Computed values

DFT-r2SCAN predicts that RbAg3S2 [C2/m] has an elastic constant (C11) of 72.0 GPa, an elastic constant (C12) of 26.3 GPa, an elastic constant (C13) of 22.4 GPa, an elastic constant (C22) of 66.3 GPa, an elastic constant (C23) of 25.0 GPa and an elastic constant (C33) of 48.2 GPa.
DFT-r2SCAN predicts that LaBi2O4F [P4/mmm, #123] (remark: elastically unstable) has an elastic constant (C11) of 169 GPa, an elastic constant (C12) of 76.5 GPa, an elastic constant (C13) of 37.0 GPa, an elastic constant (C33) of 134 GPa, an elastic constant (C44) of -61.9 GPa and an elastic constant (C66) of 70.4 GPa.
r2SCAN+U gives Fe2B2O5(10-1) [P-1, #2] (O-terminated, with Fe, B and O beneath, from the bulk band edges) a surface ionization energy of 4.92 eV.
r2SCAN+rVV10 predicts that C24H32Cl2N8O2Pt [P-1, #2] has a nearest neighbours (Pt–Cl) of 2.32 Å.
HSE06 + SOC gives conduction electrons in Cu2O [P2_1/m, #11] a Seebeck coefficient at 300 K (doping 1e+18 per cm³) of -256 μV/K, a Seebeck coefficient at 300 K (doping 1e+19 per cm³) of -95 μV/K and a Seebeck coefficient at 300 K (doping 1e+20 per cm³) of -37 μV/K.
DFT-r2SCAN gives In2WO6 [P4_2/mnm, #136] a bulk over shear modulus of 2.47, a longitudinal sound speed of 6.28 km/s, a transverse sound speed of 3.22 km/s, a mean sound speed of 3.61 km/s, a Debye temperature of 465 K and a minimum lattice thermal conductivity of 1.3 W/(m K).
r2SCAN with HSE06 band edges gives Ge on Ca's site in CaGe2O5 [Pbam] a zero phonon line (hole capture at charge 0) of 2.66 eV, a relaxation energy (hole capture at charge 0) of 1.16 eV, a mean phonon energy (hole capture at charge 0) of 54 meV, a lower bound on the Huang Rhys factor (hole capture at charge 0) of 21.5, a classical barrier to nonradiative capture (hole capture at charge 0) of 0.49 eV and an emission peak if radiative (hole capture at charge 0) of 1.50 eV.
r2SCAN+U+rVV10 predicts that Ni(NO3)2·2H2O [P2_1/c, #14] has a mean Bader charge (Ni) of 1.42 e, a mean Bader charge (N) of 0.91 e, a mean Bader charge (H) of 0.63 e and a mean Bader charge (O) of -0.72 e.
DFT-r2SCAN predicts that Sc4Ga2Al5 [P2/m] has a mean interband ε2 from 800 to 2500 nm of 32.
SCAN+rVV10 gives ZnTa2SO5 [Pm, #6] (pair in the far arrangement) (remark: doubtful: it includes the strain energy of another functional's geometry) an interaction energy of the pair (negative for attraction) of -0.301 eV.
r2SCAN + SOC predicts that Y3ONSe2 [C2/m, #12] has a valence spin splitting of 0.00 meV, a valence spin splitting coefficient α of 0.00 eV Å, a conduction spin splitting of 0.00 meV and a conduction spin splitting coefficient α of 0.00 eV Å.
r2SCAN and r2SCAN+rVV10 predicts that W2MoSe2S4 [P3m1, #156] has an electronic permittivity of 10.9, an ionic permittivity of 0.12, a refractive index of 3.30, a birefringence of 1.457, a reflectance below the gap of 0.286 and an electronic polarisability of 32.1 Å³ per formula unit.
PBE0 predicts that the complex formed by a N atom occupying an O lattice site and H at an interstitial site (N_O–H_i) in A-La2O3 (remark: the host may rearrange around N_O–H_i(+2)) has a transition level above valence band (+2/0) of 1.93 eV.
r2SCAN+rVV10 predicts that SbP3Se9 [Cc, #9] has an electrons per atom (filled shells, Sb 5s) of 1.9, a band centre from the valence band top (filled shells, Sb 5s) of -8.42 eV, an electrons per atom (filled shells, Sb 5p) of 2.6, an electrons per atom (filled shells, P 3p) of 3.0, an electrons per atom (filled shells, Se 4p) of 4.3 and a band centre from the valence band top (filled shells, Se 4p) of -2.63 eV.
DFT-r2SCAN predicts that Rh4PtZn2Ga [P4/mmm, #123] has an absorption of a small sphere in water (400 to 700 nm) of 14 μm²/μm³ and an absorption of a small sphere in water (700 to 1350 nm) of 4.0 μm²/μm³.
r2SCAN+rVV10 gives Cs4LaCe3Se8 [R-3m] an other spins edge below the valence band top of 0.02 eV and an other spins edge above the conduction band bottom of 0.03 eV.
r2SCAN+rVV10 predicts that FrBiTe2 [R-3m, #166] has a band centre from the valence band top (filled shells, Te 5p) of -1.24 eV.
HSE06+D3 gives C7H9N [C2/c, #15] (remark: doubtful: two programs disagree under rVV10) a lattice constant a of 13.33 Å and a lattice constant c of 9.504 Å.
DFT-r2SCAN predicts that ZnFe2GeN4 [Pc] has a net magnetic moment of 0.00 μB per atom.
PET-OMat-S+D3(BJ) (machine-learned potential) gives Ga3Al3TeSe2S3 [P31m, #157] ((0001) plane strained biaxially by +2%) (remark: without LO-TO splitting) a highest zone-center phonon frequency of 406 cm⁻¹.
r2SCAN shifted to the HSE06 gap gives Y3O4Br [Cmcm, #63] an onset of direct absorption at 1 per μm of 6.09 eV, a calculated onset above band gap of 0.31 eV, an onset of direct absorption at 10 per μm of 6.57 eV, a direct absorption at 589 nm of 0.00 per μm and an efficiency of an ideal solar cell 0.5 μm thick by direct absorption of 0.0 %.
DFT-r2SCAN predicts that Sr2SnSi2 [Cmmm, #65] has a bulk modulus of 47 GPa.
r2SCAN+U predicts that CrO(PO4) [Cc, #9] has an electron mass (at 7° from [101]) of 11 m_e, an electron mass (at 8° from [10−1]) of 31 m_e and an electron mass (along b) of 41 m_e.
DFT-r2SCAN predicts that Fe3Co4Si [P4/mmm, #123] has a mean surface energy of the equilibrium shape of 2.601 J/m², a flatness of the equilibrium shape of 1.01, an elongation of the equilibrium shape of 1, a sphericity of the equilibrium shape of 0.96 and a formation energy of a 5 nm particle of -0.074 eV per atom.
DFT-r2SCAN gives HfNbZn6 [P4/mmm] an absorption of a small sphere in water (400 to 700 nm) of 16 μm²/μm³ and an absorption of a small sphere in water (700 to 1350 nm) of 6.7 μm²/μm³.
DFT-r2SCAN predicts that Ca2MgRh2 [Immm, #71] has a formation energy of -0.43 eV per atom.
DFT-r2SCAN predicts that Ba12MgIn7 [R-3, #148] has a net magnetic moment of 0.15 μB per atom.
r2SCAN with HSE06 band edges gives the ruthenium aluminide–3C-SiC(001) interface (remark: this method failed its lab check) an electron barrier of 0.51 eV and a hole barrier of 1.71 eV.
DFT-r2SCAN gives YNbNi [Pmmn, #59] a field gradient Vzz (Ni) of 4.87 ×10²¹ V/m², a field gradient's asymmetry (Ni) of 0.03, a quadrupole coupling size (Ni) of 19.1 MHz and a highest NQR line (Ni) of 9.53 MHz.
r2SCAN with HSE06 band edges gives a vacant Ge site (VGe) in pyrochlore Y2Ge2O7 [Fd-3m, #227] (at the defect's most favorable μ limit) a formation energy with Fermi level at valence band top (charge +3) of 3.45 eV, a formation energy with Fermi level at valence band top (charge 0) of 7.19 eV, a formation energy with Fermi level at valence band top (charge -3) of 14.23 eV and a formation energy with Fermi level at valence band top (charge -4) of 16.90 eV.
r2SCAN+rVV10 predicts that TiVSe4 [P2/m, #10] has a resistivity times mean free path along worst axis of 152 ×10⁻¹⁶ Ω m² and a spin polarisation of current of -8 %.
HLE16 predicts that AuPbAs [R3m] has a mean electron effective mass of 0.24 electron masses.